First-principles data

an independent-particle absorption spectrum (r²SCAN, shifted to HSE06's gap) run on hexagonal K₃LiCuSiAs₃ in P6̄, No. 174 finished: computed height of the onset of absorption above the band gap = 0.90 eV, birefringence at 589 nm = 1.360, refractive index at 589 nm = 3.20
an independent-particle absorption spectrum (r²SCAN, shifted to HSE06's gap) run on tetragonal Cu₂BeSiTe₄ in I4̄, No. 82 finished: computed height of the onset of absorption above the band gap = 0.46 eV, birefringence at 589 nm = 0.021, refractive index at 589 nm = 3.92